DFT results

## Pd2Pt2CoNi in No. 99, 1:1 superlattice
PET-OMat-S (machine-learned potential) results
incompressibility: 182 GPa

## Sc4Ir3Zn in No. 166
r2SCAN results
incompressibility: 150 GPa

## Tb2InGe2 in No. 127
r2SCAN results
incompressibility: 74 GPa

## KAl3(SO4)2(OH)6 in No. 166
BEEF-vdW results
incompressibility: 50 GPa

## IrPd3 in No. 221, lattice fixed to that of IrRh3
r2SCAN results
incompressibility: 313 GPa

## Ti5Sn2C3 in R-3m
r2SCAN results
incompressibility: 161 GPa

## SrGa2As2 in No. 10
r2SCAN results
incompressibility: 57 GPa

## Y2IrTe in No. 166
r2SCAN+rVV10 results
incompressibility: 78 GPa